crystal & symmetry & method & position of the strongest infrared absorption band [cm^-1] & absolute infrared intensity of the most intense band [km/mol] & combined IR intensity of all vibrational modes [km/mol] & largest ω$_{LO}$ among the polar modes [cm^-1] \\
\hline
Rb2Li2SiO4 & P-1 & r²SCAN & 814 & 611 & 4049 & 996 \\
Ca4BiAsO & I4mm & r²SCAN & 362 & 1458 & 3919 & 405 \\
Ca$_{4}$Al$_{2}$Si$_{2}$O$_{11}$ & C2, No. 5 & r²SCAN & 1083 & 1227 & 14502 & 1142 \\
LaAgP4O12 & P21/c & r²SCAN & 1007 & 2144 & 13984 & 1317 \\